First-principles data

Task: estimate the r2SCAN result for K2Mo3O12Th in C2/c.
Answer: absolute value of the nuclear quadrupole coupling constant of thorium 1305 MHz and frequency of the uppermost Th NQR line 347 MHz

Q: What does r2SCAN give for CdCl6InLi in P-31c?
A: The absolute value of the nuclear quadrupole coupling constant of chlorine is 26.1 MHz and the frequency of the uppermost Cl NQR line is 14.2 MHz.